Computed values

r²SCAN run on ZnAuNb₃ (P2₁3) finished: density = 10.63 g/cm3, energy relative to the most stable decomposition products = 50 meV per atom, atomisation energy per atom = 4.97 eV atom⁻¹, electronic density of states at the Fermi level N(E_F) = 0.73 per eV per atom
GGA-PBEsol run on GaZrRu₂ (Fm-3m) finished: density = 10.01 g/cm3, electronic density of states at the Fermi level N(E_F) = 0.93 per eV per atom
r²SCAN+D4 run on HgLuSeBr (Cmcm) finished: density = 7.08 g/cm3
r²SCAN run on CsNaAc2O4 (P63/mmc) finished: density = 6.95 g/cm3, energy relative to the most stable decomposition products = 39 meV per atom, atomisation energy per atom = 5.25 eV atom⁻¹
r²SCAN+D4 run on AuBiF₈ (P-1) finished: density = 5.72 g/cm3
r²SCAN+rVV10 run on NaMnAs (P4/nmm) finished: density = 4.20 g/cm3, energy relative to the most stable decomposition products = -168 meV per atom, atomisation energy per atom = 3.22 eV atom⁻¹; vs measured: density = 4.09 g/cm³ (Cu2Sb type, measured density)
r²SCAN+rVV10 run on vacancy-ordered double perovskite Rb2TeCl6 (Fm-3m) finished: density = 3.25 g/cm3, energy relative to the most stable decomposition products = -87 meV per atom, atomisation energy per atom = 2.90 eV atom⁻¹; vs measured: density = 3.15 g/cm³ (K2PtCl6 type, 298 K, pycnometry)
r²SCAN+rVV10 run on HgCu₂I₄ (I-42m) finished: density = 6.15 g/cm3, energy relative to the most stable decomposition products = 8 meV per atom, atomisation energy per atom = 2.36 eV atom⁻¹; vs measured: HgCu2I4 (α (high-temperature, disordered sphalerite-like), F-43m): density = 6.009 g/cm³